With PET-OMat-S (machine-learned potential), we obtain for delafossite PdCoO2 (R-3m) (+0.8% biaxial strain in the (10-10) plane) a strain energy of 1.652 meV per atom and a half-trace of the in-plane stress tensor (compression negative) of 3.192 GPa.